crystal; symmetry; theory; result
Ru5Ni2Si2Ge2; P3m1, No. 156; PET-OMat-S (machine-learned potential); cell volume V (11 atoms) 151.6 Å³
Na4Be4AsP3; Imm2; r2SCAN; "unit-cell volume (24 atoms) 418.9 Å³; volume per atom 17.46 Å³"